| crystal | symmetry | method | result |
|---|---|---|---|
| Sr2RuH6 | Fm-3m | DFT-HSE06 | volume of the unit cell (Z = 4) 435.5 Å³ |
| VTiMoNbO8 | Cm, monoclinic | DFT (LDA) | unit cell volume 284.4 Å³; number of atoms in the cell 24 |
| ordered Al0.75Ga0.25As0.25Sb0.75 | Pmm2, orthorhombic | PET-MAD-S 1.6 (machine-learned potential) | unit cell volume 221.6 Å³; number of atoms in the cell 8 |
| BaLaFeRuO6 | P-421m | DFT-PBEsol | unit cell volume 240.3 Å³; number of formula units Z 2; volume per atom 12.02 Å³ |